Computed values

According to r2SCAN, orthorhombic Sb5O6(PO4) (P212121) has an elastic constant C44 of 13.8 GPa, an elastic constant C55 of 19.1 GPa and an elastic constant C66 of 28.6 GPa.